Calculated properties

Cu3AsO4 in I-42m, electron carriers
functional: HSE06 + SOC
Seebeck coefficient at 600 K (doping 1e+18 per cm³): -282 μV/K
Seebeck coefficient at 600 K (doping 1e+19 per cm³): -231 μV/K
Seebeck coefficient at 600 K (doping 1e+20 per cm³): -87 μV/K

BaMnAgP in P4/nmm
functional: r2SCAN
interband ε2 (0.5 eV): 64
interband ε2 (0.75 eV): 31
interband ε2 (1 eV): 24
interband ε2 (1.25 eV): 12
interband ε2 (1.5 eV): 10
interband ε2 (2 eV): 7.4